DFT results

r2SCAN predicts that Hf5RuZn4 (P4/mmm) has an intraband plasma frequency of 2.15 eV, a square root of the mean-square Fermi velocity of 3.44 ×10⁵ m/s, a resistivity–mean free path product (ρλ) of 39.2 ×10⁻¹⁶ Ω m², a minimum plasma frequency of 2.08 eV, a Drude plasma energy (maximum over directions) of 2.19 eV and a resistivity–mean free path product along the best axis of 39.2 ×10⁻¹⁶ Ω m². r2SCAN predicts that IrMn4Ta (F-43m) has an intraband plasma frequency of 2.06 eV, a square root of the mean-square Fermi velocity of 1.95 ×10⁵ m/s and a resistivity–mean free path product (ρλ) of 24.6 ×10⁻¹⁶ Ω m². r2SCAN gives Ga3Ni2La (Cmcm) an intraband plasma frequency of 3.20 eV, a square root of the mean-square Fermi velocity of 3.79 ×10⁵ m/s, a resistivity–mean free path product (ρλ) of 19.8 ×10⁻¹⁶ Ω m², a minimum plasma frequency of 2.98 eV, a Drude plasma energy (maximum over directions) of 3.53 eV and a resistivity–mean free path product along the best axis of 17.4 ×10⁻¹⁶ Ω m². r2SCAN predicts that Al2Au3Ti (P63/mmc) has an intraband plasma frequency of 2.60 eV, a square root of the mean-square Fermi velocity of 3.04 ×10⁵ m/s, a resistivity–mean free path product (ρλ) of 24.6 ×10⁻¹⁶ Ω m², a minimum plasma frequency of 2.25 eV, a Drude plasma energy (maximum over directions) of 2.75 eV and a resistivity–mean free path product along the best axis of 22.8 ×10⁻¹⁶ Ω m². r2SCAN gives Pt2PdRh (R-3m) an intraband plasma frequency of 6.97 eV, a square root of the mean-square Fermi velocity of 4.89 ×10⁵ m/s, a resistivity–mean free path product (ρλ) of 5.79 ×10⁻¹⁶ Ω m², a minimum plasma frequency of 5.75 eV, a Drude plasma energy (maximum over directions) of 7.51 eV and a resistivity–mean free path product along the best axis of 4.94 ×10⁻¹⁶ Ω m². r2SCAN predicts that Ti5Ir4Zn (P4/mmm) has an intraband plasma frequency of 4.80 eV, a square root of the mean-square Fermi velocity of 3.65 ×10⁵ m/s, a resistivity–mean free path product (ρλ) of 8.45 ×10⁻¹⁶ Ω m², a minimum plasma frequency of 2.66 eV, a Drude plasma energy (maximum over directions) of 5.57 eV and a resistivity–mean free path product along the best axis of 6.35 ×10⁻¹⁶ Ω m². r2SCAN predicts that GdCoC2 (Amm2) has an intraband plasma frequency of 1.97 eV, a square root of the mean-square Fermi velocity of 2.39 ×10⁵ m/s, a resistivity–mean free path product (ρλ) of 32.9 ×10⁻¹⁶ Ω m², a minimum plasma frequency of 1.84 eV, a Drude plasma energy (maximum over directions) of 2.14 eV and a resistivity–mean free path product along the best axis of 26.5 ×10⁻¹⁶ Ω m². r2SCAN predicts that ZnMnY2C (P4/mmm) has an intraband plasma frequency of 3.05 eV, a square root of the mean-square Fermi velocity of 3.43 ×10⁵ m/s, a resistivity–mean free path product (ρλ) of 20.8 ×10⁻¹⁶ Ω m², a minimum plasma frequency of 2.74 eV, a Drude plasma energy (maximum over directions) of 3.19 eV and a resistivity–mean free path product along the best axis of 19.4 ×10⁻¹⁶ Ω m². r²SCAN+rVV10 gives AuLa4PTe2 (P2/m) an intraband plasma frequency of 2.09 eV, a square root of the mean-square Fermi velocity of 2.63 ×10⁵ m/s, a resistivity–mean free path product (ρλ) of 32.4 ×10⁻¹⁶ Ω m², a minimum plasma frequency of 1.81 eV, a Drude plasma energy (maximum over directions) of 2.45 eV and a resistivity–mean free path product along the best axis of 24.7 ×10⁻¹⁶ Ω m². r2SCAN gives TaTi (P21/m) an intraband plasma frequency of 3.00 eV, a square root of the mean-square Fermi velocity of 2.41 ×10⁵ m/s, a resistivity–mean free path product (ρλ) of 14.7 ×10⁻¹⁶ Ω m², a minimum plasma frequency of 2.68 eV, a Drude plasma energy (maximum over directions) of 3.50 eV and a resistivity–mean free path product along the best axis of 11.8 ×10⁻¹⁶ Ω m². r2SCAN predicts that Heusler InNi2Mg (Fm-3m) has an intraband plasma frequency of 6.52 eV, a square root of the mean-square Fermi velocity of 6.44 ×10⁵ m/s and a resistivity–mean free path product (ρλ) of 7.65 ×10⁻¹⁶ Ω m². r2SCAN gives PtLuSi (Pnma) an intraband plasma frequency of 4.24 eV, a square root of the mean-square Fermi velocity of 5.90 ×10⁵ m/s, a resistivity–mean free path product (ρλ) of 17.0 ×10⁻¹⁶ Ω m², a minimum plasma frequency of 3.45 eV, a Drude plasma energy (maximum over directions) of 5.34 eV and a resistivity–mean free path product along the best axis of 10.4 ×10⁻¹⁶ Ω m². r2SCAN predicts that Ti2CoAs (P21/m) has an intraband plasma frequency of 2.72 eV, a square root of the mean-square Fermi velocity of 2.57 ×10⁵ m/s, a resistivity–mean free path product (ρλ) of 18.2 ×10⁻¹⁶ Ω m², a minimum plasma frequency of 2.34 eV, a Drude plasma energy (maximum over directions) of 2.91 eV and a resistivity–mean free path product along the best axis of 15.5 ×10⁻¹⁶ Ω m². r2SCAN predicts that Ni16MgCa2 (R3m) has an intraband plasma frequency of 3.18 eV, a square root of the mean-square Fermi velocity of 2.22 ×10⁵ m/s, a resistivity–mean free path product (ρλ) of 16.4 ×10⁻¹⁶ Ω m², a minimum plasma frequency of 3.12 eV, a Drude plasma energy (maximum over directions) of 3.21 eV and a resistivity–mean free path product along the best axis of 16.1 ×10⁻¹⁶ Ω m². r²SCAN+rVV10 predicts that U3Ba2S8 (C2/m) has an intraband plasma frequency of 0.39 eV, a square root of the mean-square Fermi velocity of 0.85 ×10⁵ m/s, a resistivity–mean free path product (ρλ) of 308 ×10⁻¹⁶ Ω m², a minimum plasma frequency of 0.04 eV, a Drude plasma energy (maximum over directions) of 0.60 eV and a resistivity–mean free path product along the best axis of 140 ×10⁻¹⁶ Ω m². r2SCAN gives MnZr6Te2 (P-62m) an intraband plasma frequency of 2.47 eV, a square root of the mean-square Fermi velocity of 2.98 ×10⁵ m/s, a resistivity–mean free path product (ρλ) of 26.1 ×10⁻¹⁶ Ω m², a minimum plasma frequency of 1.57 eV, a Drude plasma energy (maximum over directions) of 3.65 eV and a resistivity–mean free path product along the best axis of 12.6 ×10⁻¹⁶ Ω m². r2SCAN gives C15 LaPt2 (Fd-3m) an intraband plasma frequency of 3.10 eV, a square root of the mean-square Fermi velocity of 4.97 ×10⁵ m/s and a resistivity–mean free path product (ρλ) of 25.6 ×10⁻¹⁶ Ω m². r²SCAN+rVV10 gives BiSn2Sc6Te3 (C2/m) an intraband plasma frequency of 2.98 eV, a square root of the mean-square Fermi velocity of 5.85 ×10⁵ m/s, a resistivity–mean free path product (ρλ) of 33.0 ×10⁻¹⁶ Ω m², a minimum plasma frequency of 2.83 eV, a Drude plasma energy (maximum over directions) of 3.09 eV and a resistivity–mean free path product along the best axis of 30.5 ×10⁻¹⁶ Ω m². r2SCAN gives AuPdY2 (P4/mmm) an intraband plasma frequency of 5.93 eV, a square root of the mean-square Fermi velocity of 6.76 ×10⁵ m/s, a resistivity–mean free path product (ρλ) of 9.82 ×10⁻¹⁶ Ω m², a minimum plasma frequency of 5.82 eV, a Drude plasma energy (maximum over directions) of 5.98 eV and a resistivity–mean free path product along the best axis of 9.71 ×10⁻¹⁶ Ω m². r2SCAN predicts that Al4NiCoY2 (Amm2) has an intraband plasma frequency of 3.64 eV, a square root of the mean-square Fermi velocity of 3.85 ×10⁵ m/s, a resistivity–mean free path product (ρλ) of 15.6 ×10⁻¹⁶ Ω m², a minimum plasma frequency of 2.85 eV, a Drude plasma energy (maximum over directions) of 4.51 eV and a resistivity–mean free path product along the best axis of 10.6 ×10⁻¹⁶ Ω m². r2SCAN predicts that La6RuRh2Pd (R3) has an intraband plasma frequency of 2.31 eV, a square root of the mean-square Fermi velocity of 3.38 ×10⁵ m/s, a resistivity–mean free path product (ρλ) of 34.0 ×10⁻¹⁶ Ω m², a minimum plasma frequency of 2.14 eV, a Drude plasma energy (maximum over directions) of 2.62 eV and a resistivity–mean free path product along the best axis of 27.2 ×10⁻¹⁶ Ω m². r2SCAN predicts that LaZn10Al2 (Fmmm) has an intraband plasma frequency of 4.97 eV, a square root of the mean-square Fermi velocity of 7.86 ×10⁵ m/s, a resistivity–mean free path product (ρλ) of 17.1 ×10⁻¹⁶ Ω m², a minimum plasma frequency of 4.48 eV, a Drude plasma energy (maximum over directions) of 5.78 eV and a resistivity–mean free path product along the best axis of 14.0 ×10⁻¹⁶ Ω m². r2SCAN predicts that Cu3Mg2Si (P63/mmc) has an intraband plasma frequency of 5.32 eV, a square root of the mean-square Fermi velocity of 8.48 ×10⁵ m/s, a resistivity–mean free path product (ρλ) of 15.0 ×10⁻¹⁶ Ω m², a minimum plasma frequency of 4.58 eV, a Drude plasma energy (maximum over directions) of 6.57 eV and a resistivity–mean free path product along the best axis of 9.74 ×10⁻¹⁶ Ω m². r2SCAN gives BaPd4Si4 (I4/m) an intraband plasma frequency of 1.89 eV, a square root of the mean-square Fermi velocity of 3.83 ×10⁵ m/s, a resistivity–mean free path product (ρλ) of 64.6 ×10⁻¹⁶ Ω m², a minimum plasma frequency of 1.57 eV, a Drude plasma energy (maximum over directions) of 2.40 eV and a resistivity–mean free path product along the best axis of 42.5 ×10⁻¹⁶ Ω m².